Computed values

We ran r²SCAN+rVV10 on PdAsTe4 (space group P2/m) and found that its energy above hull is 80 meV/atom, its cohesive energy is 3.02 eV/atom, its states at Fermi level is 0.53 per eV per atom, its unenhanced Sommerfeld coefficient is 7.44 mJ/(mol K²), its density is 7.12 g/cm³ and its formation energy with spin-orbit coupling is -0.104 eV/atom.
When tetragonal ScMgZr2N (space group P4/mmm) is calculated with r2SCAN, the energy above hull is 41 meV/atom, the cohesive energy is 5.23 eV/atom, the states at Fermi level is 0.44 per eV per atom, the unenhanced Sommerfeld coefficient is 5.15 mJ/(mol K²) and the density is 4.82 g/cm³.